DFT-HSE06 run on HfSiO₄ (space group I4₁/amd), Nb on the Hf site finished: (0/1+) donor level above the valence band = 3.60 eV, (0/1+) donor level below the conduction band = 3.63 eV, (1−/0) acceptor level above the valence band = 5.32 eV, (1−/0) acceptor level below the conduction band = 1.91 eV
DD-RSH-CAM run on Cs₄Mg₃H₁₀ (space group Cmce), H vacancy defect, 8f (0, 0.26, 0.35) finished: (0/1+) donor level above the valence band = 3.60 eV, (0/1+) donor level below the conduction band = 2.05 eV, (1−/0) acceptor level above the valence band = 4.76 eV, (1−/0) acceptor level below the conduction band = 0.89 eV
DFT-HSE06 run on BaLa2ZnS5 (space group I4/mcm), Zr on La's site (remark: further charges may be stable) finished: (0/1+) donor level above the valence band = 1.76 eV, (0/1+) donor level below the conduction band = 0.57 eV
r²SCAN with HSE06 band edges run on K₃Zn₂F₇ (space group I4/mmm), In on the Zn site finished: (1−/1+) transition level above the valence band = 5.12 eV, (1−/1+) transition level below the conduction band = 1.51 eV
DFT-HSE06 run on AlSb (space group F-43m), interstitial H finished: (1−/1+) transition level above the valence band = 0.75 eV, (1−/1+) transition level below the conduction band = 1.01 eV
r²SCAN with HSE06 band edges run on Be₂SnGeP₄ (space group I4̄), Be vacancy defect, on the 2c site with fractional coordinates (0, 0.5, 0.25) (remark: further charges may be stable) finished: (1+/2+) double donor level above the valence band = 0.34 eV, (1+/2+) double donor level below the conduction band = 1.29 eV, (1−/1+) transition level above the valence band = 0.71 eV, (1−/1+) transition level below the conduction band = 0.92 eV, (2−/1−) double acceptor level above the valence band = 0.78 eV, (2−/1−) double acceptor level below the conduction band = 0.85 eV
r²SCAN with HSE06 band edges run on scheelite-type LuVO₄, native vanadium interstitial finished: (1+/2+) double donor level above the valence band = 2.70 eV, (1+/2+) double donor level below the conduction band = 1.48 eV, (0/1+) donor level above the valence band = 3.10 eV, (0/1+) donor level below the conduction band = 1.07 eV, (1−/0) acceptor level above the valence band = 3.67 eV, (1−/0) acceptor level below the conduction band = 0.51 eV
r²SCAN with HSE06 band edges run on Zn5Se4S (space group R3m), S on Zn's site, site 3a at 0 0 0.6 finished: (2−/1−) double acceptor level above the valence band = 1.71 eV, (2−/1−) double acceptor level below the conduction band = 0.74 eV
DFT-r2SCAN run on melt-quenched amorphous ZrSiO₄, Bi on the Zr site, site-to-site average (remark: the same calculation in HSE06 failed its lab check; a learned potential made the glass) finished: (0/1+) donor level above the valence band = 0.67 eV, (1−/0) acceptor level above the valence band = 0.64 eV, (2−/1−) double acceptor level above the valence band = 4.17 eV, (1−/1+) transition level above the valence band = 0.65 eV
DD-RSH-CAM run on Mg₂ZnP₂ (space group P3m1), Li on the Zn site finished: (1−/0) acceptor level above the valence band = 0.00 eV, (1−/0) acceptor level below the conduction band = 1.76 eV
r²SCAN+rVV10 with HSE06 band edges run on Cs3Pr2PmS6 (space group C2/m), Mn on Pm's site (remark: 4f levels left out) finished: (1+/3+) transition level above the valence band = 0.31 eV, (1+/3+) transition level below the conduction band = 2.69 eV, (0/1+) donor level above the valence band = 1.06 eV, (0/1+) donor level below the conduction band = 1.95 eV, (1−/0) acceptor level above the valence band = 1.36 eV, (1−/0) acceptor level below the conduction band = 1.64 eV
DD-RSH-CAM run on trirutile ZnSb₂O₆, interstitial H finished: (0/1+) donor level above the valence band = 4.07 eV, (0/1+) donor level below the conduction band = 0.03 eV
DFT-HSE06 run on KS₂O₃ (space group Cc), F on the O site, Wyckoff position 4a (0.12, 0.06, 0.44) finished: (0/1+) donor level above the valence band = 2.16 eV, (0/1+) donor level below the conduction band = 2.96 eV, (1−/0) acceptor level above the valence band = 2.69 eV, (1−/0) acceptor level below the conduction band = 2.42 eV
r²SCAN+rVV10 with HSE06 band edges run on MgZnSe2 (space group Pna21), Al on Mg's site finished: (0/1+) donor level above the valence band = 3.08 eV, (0/1+) donor level below the conduction band = 0.04 eV
r²SCAN with HSE06 band edges run on t-ZrO₂, Co on the Zr site (remark: further charges may be stable) finished: (3−/2−) triple acceptor level above the valence band = 5.70 eV
DFT-r2SCAN run on α-quartz GeO₂, complex of Si on the Ge site and a Ge vacancy defect (remark: the host may rearrange around Si_Ge–v_Ge(-2); Si_Ge–v_Ge(-4) may not be converged; Si_Ge–v_Ge can rearrange into a lower defect) finished: (4−/2−) transition level above the valence band = 3.70 eV